First-principles data

- cubic Fe₃PtO (No. 221): r2SCAN theoretical band gap including spin-orbit coupling 0.00 eV
- rhombohedral AlSiP (No. 160): revTPSS (remark: doubtful: it includes the strain energy of another functional's geometry) enthalpy of formation -0.34 eV per atom
- rhombohedral Ni₂MnRhO₆ (No. 146): r²SCAN+U enthalpy of formation -1.30 eV per atom
- monoclinic Zr₄HfCrN₆ (No. 12): HSE06 enthalpy of formation -1.35 eV per atom
- orthorhombic YbOsB₂ (No. 62): r2SCAN volume 12.0 Å³/atom
- La3BeVS7 (P63): r²SCAN+SOC spin part of the magnetisation 0.09 T
- orthorhombic V₅Fe (No. 65): r2SCAN reflectance dip wavelength 410 nm, R at the reflectance dip 54 %
- C15 ZrMo2 (Fd-3m): r²SCAN, Reuss's bound at 300 K compression modulus 194 GPa; vs experimental value: bulk modulus = 200.4 GPa (C15 Laves, polycrystal, sample with 5% Mo, corrected for porosity, ultrasonic pulse-echo)